Computed values

Task: estimate the r2SCAN result for AlBV (Cmcm, no. 63).
Answer: unit-cell volume 130.0 Å³, number of formula units Z 4 and volume per atom 10.83 Å³

Q: What does r²SCAN+rVV10 give for NiSr$_{2}$ (C2/m, no. 12)?
A: The unit-cell volume (12 atoms) is 439.1 Å³.

Task: estimate the PET-OMAD-S (machine-learned potential) result for AuRbSe (Cmcm, no. 63).
Answer: unit-cell volume (Z = 4) 382.3 Å³

Task: estimate the r²SCAN+rVV10 result for KSi$_{5}$Yb$_{3}$ (Cmcm, no. 63).
Answer: unit-cell volume 797.4 Å³ and number of atoms in the cell 36